r2SCAN+D4 predicts that Ge$_{2}$P$_{2}$S$_{6}$ (#14) has a unit-cell volume (20 atoms) of 444.4 Å³.
r²SCAN predicts that ordered In$_{0.75}$Ga$_{0.25}$Se (#121) has a unit-cell volume of 435.8 Å³ and a number of atoms in the cell of 16.
r2SCAN+rVV10 gives PdCdCs$_{2}$Cl$_{6}$ (#225) a unit-cell volume of 1078 Å³ and a number of atoms in the cell of 40.
HSE06 predicts that GaZn$_{2}$AgS$_{2}$Se$_{2}$ (#8) has a unit-cell volume (16 atoms) of 360.6 Å³ and a volume per atom of 22.54 Å³.
PET-OMat-S (machine-learned potential) predicts that AlCuIr (#107) has a unit-cell volume of 80.10 Å³ and a number of formula units Z of 2.
PBEsol gives NiMnFe$_{8}$ (#156) a unit-cell volume (Z = 1) of 99.20 Å³.
PBEsol gives Hf$_{3}$C$_{2}$ (#12) a unit-cell volume (Z = 2) of 145.7 Å³ and a volume per atom of 14.56 Å³.
r²SCAN gives Na2BaCuGaSi3 (Pmn21) a unit-cell volume of 376.3 Å³ and a number of formula units Z of 2.
r²SCAN gives CeSmN2 (R-3m) a unit-cell volume (hexagonal axes, 12 atoms) of 194.3 Å³ and a volume per atom of 16.19 Å³.
PBE predicts that ordered MgGa$_{0.5}$Al$_{1.5}$O$_{4}$ (#12) has a unit-cell volume of 274.6 Å³ and a number of atoms in the cell of 28.
PBE gives CoIrSi$_{2}$ (#31) a unit-cell volume (Z = 2) of 104.8 Å³ and a volume per atom of 13.10 Å³.
SevenNet-0 (machine-learned potential) predicts that TiZn$_{2}$Ag$_{4}$GeS$_{8}$ (#5) has a unit-cell volume (Z = 2) of 710.9 Å³.